{"formula": "TiVO4", "sg": "C222_1, No. 20", "xc": "r2SCAN+U fit to orders", "magnon band width W_mag (fit to spin configurations) [meV]": 81, "Curie–Weiss temperature Θ_CW from exchange parameters fitted to magnetic orderings [K]": 81, "D_sw (energy-mapping method) [meV Å²]": 76}
{"formula": "LiCoF4", "sg": "P2_1/c, No. 14", "xc": "r2SCAN+U fit to orders", "magnon band width W_mag (fit to spin configurations) [meV]": 29, "Curie–Weiss temperature Θ_CW from exchange parameters fitted to magnetic orderings [K]": -222, "magnon velocity from energy mapping [km s⁻¹]": 12.0, "mean-field Néel temperature T_N from energy mapping [K]": 220}